Simulation summary

compound & space group & case & theory & result \\
\hline
monoclinic BaSr2(BO3)2 & C2/m, No. 12 & - & r2SCAN & mean Bader basin volume (Ba) 24.3 Å³; mean Bader basin volume (Sr) 17.4 Å³; mean Bader basin volume (B) 1.7 Å³; mean Bader basin volume (O) 16.2 Å³ \\
hexagonal Y6NiSb2 & P-62m, No. 189 & - & r²SCAN+rVV10 & sizes of spin moments (with spin-orbit coupling, Ni) 0.22 μB; net spin moment (with spin-orbit coupling) 4.52 μB per formula unit \\
trigonal Zr4C3Br2 & P-3m1, No. 164 & - & r²SCAN, from the optical spectrum & plasma energy of the free electrons 2.78 eV \\
cubic BaW4O12 & Im-3m, No. 229 & - & HSE06 & calculated band gap 0.00 eV \\
cubic Si4GeC3 & P-43m, No. 215 & ε_biax = +1.6% in the (001) plane & PBEsol & density of states within about 0.2 eV of the Fermi level 0.136 states/eV per atom; energy relative to the unstrained cell 5.711 meV/atom; mean in-plane stress, positive in tension 4.513 GPa \\
rhombohedral C8H2Ni2O6 & R3m, No. 160 & - & r²SCAN+rVV10 & field gradient Vzz (Ni) 9.69 ×10²¹ V/m²; field gradient's asymmetry (Ni) 0.49; quadrupole coupling size (Ni) 38.0 MHz; highest NQR line (Ni) 19.7 MHz \\
tetragonal SrMg6Ga2 & P4/mmm, No. 123 & Al_Mg center (site 1 of 3), 1 out of 24 & HSE12s & density of states within about 0.4 eV of the Fermi level 0.339 states/eV per atom \\
monoclinic Fe4ZnN & C2/c, No. 15 & - & r2SCAN & magnetisation 1.78 T; spin polarisation at Fermi level -39 % \\